Formula	Space group	Theory	Largest persistent d-electron local moment in the paramagnet [μ_B]	Largest instantaneous d-electron local moment [μ_B]	m*/m_band
NTi2Zn	P6_3/mmc	PBEsol+DMFT	0.112	1.574	1.179
P2Ru2Y	I4/mmm	PBEsol+DMFT	0.000	1.441	1.071
Cu2Ga2S5	P6_3/mmc	PBEsol+DMFT	0.050	0.527	1.038
NbS2Se6W3	P-6m2	PBEsol+DMFT	0.229	1.709	1.136